Simulation summary

With r2SCAN, we obtain for Y3Pt7Ge2 [Cmmm, no. 65] a plasma frequency of 3.44 eV, a rms Fermi velocity of 4.79 ×10⁵ m/s, a resistivity times mean free path of 21.3 ×10⁻¹⁶ Ω m², a lowest plasma frequency of 2.80 eV, a highest plasma frequency of 3.81 eV and a resistivity times mean free path along best axis of 17.8 ×10⁻¹⁶ Ω m².
Calculations on C26H22N6S8 [P-1, no. 2] with r2SCAN+rVV10 yield a plasma frequency of 0.47 eV, a rms Fermi velocity of 1.55 ×10⁵ m/s, a resistivity times mean free path of 372 ×10⁻¹⁶ Ω m², a lowest plasma frequency of 0.04 eV, a highest plasma frequency of 0.79 eV and a resistivity times mean free path along best axis of 135 ×10⁻¹⁶ Ω m².